formula; space group; method; lowest optical phonon at the zone centre (negative if imaginary) [cm⁻¹]
InGa2AlS6; R3; SevenNet-0 (machine-learned potential); 48.99